DFT results

monoclinic ZnSnP₄O₁₂ (C2/c) was studied in r²SCAN shifted to the HSE06 gap, where its refractive index at 589 nm at 4° to the c axis equals 1.72, its refractive index along the b axis at 589 nm equals 1.74 and its refractive index nearly perpendicular to (100) at a wavelength of 589 nm equals 1.77.
monoclinic C₁₂H₁₉N₃O₅ (C2) was studied in r²SCAN+rVV10, where its electron band mass equals 41.00 m_0.